With r²SCAN+rVV10, we obtain for NbSBr3 (C2/c) a hole mass (at 20° from [10−1]) of 1.5 m_e, a hole mass (at 15° from [101]) of 2.6 m_e and a hole mass (along b) of 2.8 m_e.
Calculations on O replacing N (O_N) in Zn2Sn2As3N (C2) (in equilibrium with the competing phases the host would decompose into) with r²SCAN with HSE06 band edges yield a formation energy with Fermi level in mid gap of 0.63 eV.
With DFT (r2SCAN), we obtain for LiCa2NTe (P4/mmm) a formation energy of -1.28 eV/atom.
With hybrid DFT (HSE06), we obtain for BiSbTe3 (R3m) a calculated band gap of 0.64 eV.
Calculations on the Sr 3d core level of Sr2Ge3O8 (C2/m) (reference: strontium, in space group 225) with DFT (r2SCAN) yield a binding energy from the valence band top of 130.88 eV, a binding energy shift of -3.32 eV, an initial state part of the shift of -5.24 eV and a screening part of the shift of 1.92 eV.
With DFT (r2SCAN), we obtain for Hf4Ni3Rh (Pmm2) (remark: metallic, and in good metals electrons carry most of the heat) a bulk over shear modulus of 5.02, a longitudinal sound speed of 4.09 km/s, a transverse sound speed of 1.62 km/s, a mean sound speed of 1.84 km/s, a Debye temperature of 215 K and a minimum lattice thermal conductivity of 0.63 W/(m K).
With DFT (r2SCAN), we obtain for Cu4SiP8 (I41/a) (T/K = 300) a median free path (heat carriers) of 40 nm, a median speed (heat carriers) of 3.4 km/s and a median lifetime (heat carriers) of 12 ps.
With r²SCAN+U, we obtain for KMnH2BP2O9 (P21/c) an electrons per atom (filled shells, B 2p) of 1.1, a band centre from the valence band top (filled shells, B 2p) of -7.71 eV, an electrons per atom (filled shells, P 3p) of 1.1, a band centre from the valence band top (filled shells, P 3p) of -6.54 eV, an electrons per atom (filled shells, O 2p) of 5.0 and a band centre from the valence band top (filled shells, O 2p) of -4.27 eV.
With hybrid DFT (HSE06), we obtain for Cl migration by the interstitial mechanism in Sc2O3 (Ia-3) (bixbyite, charge -1) (remark: In r2SCAN a form with the displaced host atom further from the guest, or the host further rearranged, lies up to 0.6 eV below the lowest compact form) a migration barrier (in all three dimensions) of 1.81 eV.
Calculations on the N–N complex (N_C–N_C) in diamond (carbon) with hybrid DFT (HSE06) yield a binding energy (positive if they attract) (Fermi level at the valence band's top) of -1.68 eV, a binding energy (positive if they attract) (Fermi level at mid-gap) of 2.40 eV, a binding energy (positive if they attract) (Fermi level at the conduction band's bottom) of 2.54 eV and a binding energy (positive if they attract) (between neutral defects) of 3.97 eV.
Calculations on half-Heusler LaPdBi with r²SCAN+rVV10 shifted to the HSE06 gap yield a direct absorption at 589 nm of 53 per μm and an efficiency of an ideal solar cell 0.5 μm thick by direct absorption of 9.4 %.
Calculations on a random mixed crystal of Mo0.381Hf0.619S2 (P-3m1) with r²SCAN+rVV10 yield a mean sizes of spin moments in atomic spheres (Mo) of 0.50 μB.
Calculations on Dy3TaO7 (C2221) with DFT (r2SCAN) yield a nearest neighbours (Ta–O) of 1.92 Å and a nearest neighbours (Dy–O) of 2.21 Å.
With r²SCAN with spin–orbit coupling, we obtain for holes in SnP2S6 (R3) a Seebeck coefficient at 300 K (doping 1e+18 per cm³) of 650 μV/K, a Seebeck coefficient at 300 K (doping 1e+19 per cm³) of 452 μV/K, a Seebeck coefficient at 300 K (doping 1e+20 per cm³) of 256 μV/K and a Seebeck coefficient at 300 K (doping 1e+21 per cm³) of 99 μV/K.
With r²SCAN+D3(BJ), we obtain for BaSr2CaTa2O9 (P-3m1) a hole mass (harmonic mean over directions) of 1.406 m_e and a highest zone-centre vibration of the computed cell of 868.4 cm⁻¹.
With DFT (r2SCAN), we obtain for HfScInAl (I4/mmm) a density of states within about 0.2 eV of the Fermi level of 0.873 states/eV per atom.